DFT results

compound, space group, case, theory, remark, result
monoclinic KTl2LaCl6, "P2_1/c, #14", -, r²SCAN+rVV10, -, field gradient Vzz (La) -1.31 ×10²¹ V/m²; field gradient's asymmetry (La) 0.76; quadrupole coupling size (La) 6.54 MHz; highest NQR line (La) 1.31 MHz
tetragonal Ba2Sc2Sb2As, "I4/mmm, #139", -, r²SCAN+rVV10, -, resistivity times mean free path along worst axis 62.8 ×10⁻¹⁶ Ω m²
Ta2TiN3, P-62c, -, LAK, -, density of states within about 0.4 eV of the Fermi level 0.241 states/eV per atom
trigonal Rb2LiCrCl6, "P-3m1, #164", -, HSE06, -, sizes of the largest moments within atomic spheres (Cr) 2.76 μB
C26H16O2, P21/c, +1% biaxial strain in the (010) plane, HSE06+D3(BJ), doubtful: the cell isn't fully relaxed, theoretical band gap 2.60 eV
monoclinic Ru2Cu3, "C2/m, #12", -, r2SCAN, -, magnetic moment 0.00 μB per atom
orthorhombic In3AsS2, "Immm, #71", -, r2SCAN, -, formation energy -0.49 eV per atom
tetragonal Ba4SbAs2, "I-42d, #122", -, r²SCAN+rVV10, -, states at Fermi level with spin-orbit coupling 0.96 per eV per atom
ZrTiFe4, F-43m, "double counting: fixed, bands: pbesol, kelvin: 300", "PBEsol+DMFT at 300 K with a fixed double counting, paramagnetic", -, "paramagnet's gap by DMFT 0.0 eV; mass enhancement by DMFT 2.32; electronic heat capacity coefficient γ by DMFT, per formula unit 72.8 mJ/(mol K²); paramagnet's largest lasting local moment along one axis by DMFT 0.68 μB; largest instantaneous local moment along one axis by DMFT 2.01 μB"
tetragonal ordered In0.25Ga0.5Al0.25, "P4/mmm, #123", -, r2SCAN, -, volume 19.5 Å³ per atom
CsNaOs2O8, P-3m1, -, r2SCAN, -, electron effective mass 13.00 electron masses
cubic Rb2LiSbCl6, "Fm-3m, #225", -, r²SCAN+rVV10, -, elastic constant (C11) 46.2 GPa; elastic constant (C12) 16.4 GPa; elastic constant (C44) 13.2 GPa